At the PET-OMat-S (machine-learned potential) level, monoclinic Ce3LiNa2S6 (space group C2/m) shows a unit cell volume of 580.0 Å³ and a number of formula units Z of 2.